DFT results

crystal; space group; case; theory; remark; result
Ag2Zr(SeO3)2F2; No. 64; S substitutional on F, site 8f at 0 0.09 0.12; HSE06; -; "transition level ε(+/-) measured from the VBM 1.66 eV; transition level ε(+/-) measured down from the CBM 2.10 eV"
beta1-K2ThF6; -; -; r2SCAN; -; "F 2p electron count per atom (filled states) 5.6; F 2p-band center vs. VBM (occupied states) -1.04 eV"
HfZnAl; No. 187; -; r2SCAN; -; "free-carrier plasma energy without interband screening 4.29 eV; smallest principal Drude plasma energy ħω_p 3.20 eV; lowest plasmon energy 16.38 eV; solar absorptance of an opaque sample 48 %; visible light transmittance of a 10 nm film 26 %; hyperbolic bandwidth 0.00 eV"
CuGaTeSe; No. 24; -; r2SCAN+rVV10; -; "hull distance 24 meV/atom; atomisation energy per atom 3.51 eV atom⁻¹; mass density 5.84 g/cm³; heat of formation with spin-orbit effects included -0.411 eV atom⁻¹"
W2PtPd3; -; (110) thin film, about 9 Å thick (on the ordered crystal's own axes), with Cu for the outermost Pd; HSE06; -; work function φ 4.94 eV
HgxCd1−xSe (x = 0.125)/Hg0.1875Zn0.8125Se0.8125Te0.1875 interface, coherently strained to (001)-oriented Hg0.1875Mg0.8125Se; -; -; HSE06 + SOC; -; "CBM of Hg0.1875Zn0.8125Se0.8125Te0.1875 relative to Hg0.125Cd0.875Se 0.467 eV; VBM of Hg0.125Cd0.875Se relative to Hg0.1875Zn0.8125Se0.8125Te0.1875 -0.224 eV; calculated band gap Eg of Hg0.125Cd0.875Se 1.097 eV; calculated band gap Eg of Hg0.1875Zn0.8125Se0.8125Te0.1875 1.340 eV"
ordered Hg0.5Cd0.5Te; No. 8; -; HSE06 + SOC; -; "intrinsic thermopower at room temperature -613 uV/K; intrinsic thermopower at 600 K -294 uV/K; intrinsic thermopower at 900 K -193 uV/K"
GeSe glass (atomic ratio Ge:Se = 40:60); -; -; r2SCAN+rVV10; "a learned potential made the glass; this method failed its lab check; its conductivities tend to be low"; "vibrational thermal conductivity at 100 K in the Allen–Feldman model 0.157 W/(m K); vibrational thermal conductivity at 150 K in the Allen–Feldman model 0.169 W/(m K); vibrational thermal conductivity at 200 K in the Allen–Feldman model 0.174 W/(m K); vibrational thermal conductivity at 250 K in the Allen–Feldman model 0.177 W/(m K); vibrational thermal conductivity at 400 K in the Allen–Feldman model 0.180 W/(m K); vibrational thermal conductivity at 500 K in the Allen–Feldman model 0.180 W/(m K)"